Computed values

LaMgAg2Al (space group I-4m2) | r2SCAN | absolute value of eQV_zz/h at the aluminum nucleus 3.80 MHz | maximum aluminum nuclear quadrupole resonance (NQR) frequency 1.14 MHz
monoclinic Mg2BeCl6 (space group #15) | r2SCAN+rVV10 | absolute value of eQV_zz/h at the beryllium nucleus 0.072 MHz | maximum beryllium nuclear quadrupole resonance (NQR) frequency 0.037 MHz
tetragonal ordered MnCoIrGa0.5Al0.5 (space group #115) | r2SCAN | absolute value of eQV_zz/h at the gallium nucleus 6.44 MHz | maximum gallium nuclear quadrupole resonance (NQR) frequency 3.23 MHz | principal EFG component V_zz at the Al site 0.52 ×10²¹ V/m² | EFG asymmetry parameter η at the Al site 0.13 | absolute value of eQV_zz/h at the aluminum nucleus 1.85 MHz | maximum aluminum nuclear quadrupole resonance (NQR) frequency 0.553 MHz
PbCd2MnO6 (space group P21/c) | r2SCAN+U | absolute value of eQV_zz/h at the manganese nucleus 8.98 MHz | maximum manganese nuclear quadrupole resonance (NQR) frequency 2.69 MHz
monoclinic NaInGe2Cl6 (space group #15) | r2SCAN+rVV10 | absolute value of eQV_zz/h at the indium nucleus 73.6 MHz | maximum indium nuclear quadrupole resonance (NQR) frequency 11.9 MHz | principal EFG component V_zz at the Ge site -10.2 ×10²¹ V/m² | EFG asymmetry parameter η at the Ge site 0.33 | absolute value of eQV_zz/h at the germanium nucleus 48.2 MHz | maximum germanium nuclear quadrupole resonance (NQR) frequency 7.97 MHz
monoclinic SrBiO2F (space group #11) | r2SCAN | absolute value of eQV_zz/h at the bismuth nucleus 614 MHz | maximum bismuth nuclear quadrupole resonance (NQR) frequency 100 MHz | principal EFG component V_zz at the F site 1.06 ×10²¹ V/m² | EFG asymmetry parameter η at the F site 0.40
Sc4C2ON (space group I-4m2) | r2SCAN | absolute value of eQV_zz/h at the nitrogen nucleus 0.084 MHz | maximum nitrogen nuclear quadrupole resonance (NQR) frequency 0.063 MHz
orthorhombic Pd3BiAs (space group #71) | r2SCAN | absolute value of eQV_zz/h at the arsenic nucleus 7.44 MHz | maximum arsenic nuclear quadrupole resonance (NQR) frequency 3.89 MHz